Calculated properties

compound; symmetry; case; functional; result
SrThAu2Ge2; P-3m1; -; DFT (PBEsol); "density 10.24 g/cm3; DOS(E_F) 0.22 per eV per atom"
Ba1 O9 Si3 Ti1; P-6c2; -; hybrid DFT (HSE06); computed VBM–CBM gap 5.08 eV
La3Cu3Sb4; I-43d; gap: HSE06, wavelength: 589, thickness: 500; r2SCAN with independent particles and HSE06's gap; independent-particle electronic dielectric constant 20.54
I1 Mn2 Sb1; R-3m; -; r2SCAN+rVV10; electron effective mass m* 0.32 m_0